DFT results

| Crystal | Symmetry | Method | Remark | Result |
|---|---|---|---|---|
| Sr2ZrSnO6 | Amm2 | rigid-ion Morse (force field) | doubtful | unit cell volume (Z = 2) 279.1 Å³ |
| Rh3NiGa2 | P4/mmm | r²SCAN | - | unit cell volume (Z = 1) 79.00 Å³ |
| aluminum metaphosphate | Cc | PBE | - | unit cell volume (52 atoms) 632.4 Å³; volume per atom 12.16 Å³ |
| InNiSb | F-43m | r²SCAN | - | unit cell volume (Z = 4) 240.4 Å³ |